Computed values

According to r2SCAN, As2Se3 (space group R-3m, #166) (temperature: 600, doping: 20) has an electron m*_cond at n = 10²⁰ cm⁻³ and 600 K of 0.26 m_e, a complexity factor Nv*K* at an electron doping level of 10²⁰ cm⁻³ and T = 600 K of 4.7, a peak thermoelectric power factor (PF) for electrons along the most favorable axis at 600 K with a constant relaxation time of 10 fs of 56.7 μW/(cm K²), an n-type PF_best/PF_worst at 600 K and the optimal doping for the best axis of 2.2, a Fermi surface complexity factor at 600 K for a hole concentration of 10²⁰ cm⁻³ of 7.8 and a p-type power factor anisotropy at 600 K (best-axis peak over worst-axis value at the same doping) of 1.3. At the r2SCAN level, Y2GeI2 (space group R-3m) (temperature: 600, doping: 20) shows an electron m*_cond at n = 10²⁰ cm⁻³ and 600 K of 0.42 m_e, a complexity factor Nv*K* at an electron doping level of 10²⁰ cm⁻³ and T = 600 K of 6.5, a peak thermoelectric power factor (PF) for electrons along the most favorable axis at 600 K with a constant relaxation time of 10 fs of 66.4 μW/(cm K²), a p-type conductivity mass at 600 K and a doping level of 10²⁰ cm⁻³ of 1.03 m_e, a Fermi surface complexity factor at 600 K for a hole concentration of 10²⁰ cm⁻³ of 0.9 and a peak thermoelectric power factor (PF) for holes along the most favourable axis at 600 K with a constant relaxation time of 10 fs of 24.1 μW/(cm K²).